## Mn4Ni3Cu3Si2 in Amm2
r²SCAN results
cell volume V: 295.7 Å³
number of formula units Z: 2

## NiO(OH) (nickel(III) oxyhydroxide) in Cm, monoclinic
r²SCAN+rVV10 results
unit cell volume: 64.24 Å³
number of formula units Z: 2
volume per atom: 8.030 Å³

## Sr$_2$NiWO$_6$ (strontium nickel tungstate) in I4/m, tetragonal
r²SCAN results
cell volume: 245.5 Å³
number of atoms in the cell: 20

## ZrGa$_3$ in I4/mmm, tetragonal
r²SCAN results
cell volume: 137.6 Å³
number of formula units Z: 2

## Au$_5$Ge in C2/m, monoclinic
BEEF-vdW results
remark: doubtful: it relaxed to a cell whose proportions differ from the given one's by over 8%
cell volume V: 226.0 Å³
number of atoms in the cell: 12

## K$_2$MgGeO$_4$ in I-4, tetragonal
BEEF-vdW results
unit cell volume: 261.5 Å³
number of formula units Z: 2

## B$_2$PSb in R3m, rhombohedral
MACE-MPA-0 (machine-learned potential) results
volume of the unit cell (hexagonal axes, 12 atoms): 181.5 Å³
volume per atom: 15.13 Å³

## CsAgPbF6 in P312
BEEF-vdW results
unit-cell volume: 216.4 Å³
number of formula units Z: 1
volume per atom: 24.04 Å³

## C$_6$Br$_4$O$_6$Ru$_2$ in C2/m, monoclinic
rVV10 results
unit-cell volume: 693.5 Å³
number of atoms in the cell: 36

## CaNi$_3$ZnC in P6/mmm, hexagonal
r²SCAN results
unit cell volume: 150.8 Å³
number of formula units Z: 2

## β-HgS in F-43m
PBEsol results
unit cell volume: 204.2 Å³
number of atoms in the cell: 8

## C$_4$H$_8$N$_{10}$O$_8$ in P-1, triclinic
PET-OMat-S+D3(BJ) (machine-learned potential) results
remark: doubtful: it relaxed to a cell whose proportions differ from the given one's by over 8%
volume of the unit cell: 302.0 Å³
number of formula units Z: 1

## BaMgZrSe4 in P4/nbm
r²SCAN results
volume of the conventional unit cell (14 atoms): 456.5 Å³

## KCuC2 in P42/mmc
optB88-vdW results
conventional cell volume (8 atoms): 181.6 Å³

## Sc6ZnSb2 in P-62m
r²SCAN results
unit-cell volume: 205.7 Å³
number of formula units Z: 1

## Na$_2$(N$_3$)(OCN) in R3m, rhombohedral
r²SCAN results
cell volume V (hexagonal axes): 338.6 Å³
number of formula units Z: 3

## KSnP in R3m
HSE06 results
unit cell volume (hexagonal axes, Z = 3): 266.7 Å³

## Zr$_2$PbO$_2$ in I4/mmm, tetragonal
optB88-vdW results
cell volume (10 atoms): 165.1 Å³

## GaAlNAs in Pmm2, orthorhombic
PBEsol results
volume of the unit cell: 64.01 Å³
number of atoms in the cell: 4
volume per atom: 16.00 Å³

## WTaSe4 in P-3m1
rVV10 results
cell volume V (12 atoms): 266.0 Å³
volume per atom: 22.17 Å³

## Cr1 K1 O3 Sb1 in Imm2, #44
PBEsol results
conventional cell volume (Z = 2): 175.1 Å³

## SrMg$_5$In$_7$ in Imm2, orthorhombic
r²SCAN results
unit-cell volume (Z = 2): 646.9 Å³

## YNiSb in P6$_3$mc, hexagonal
r²SCAN results
unit-cell volume (6 atoms): 122.7 Å³
volume per atom: 20.45 Å³

## Cs4ZnBi2 in C2221
r²SCAN+rVV10 results
unit-cell volume: 1368 Å³
number of formula units Z: 4
volume per atom: 48.85 Å³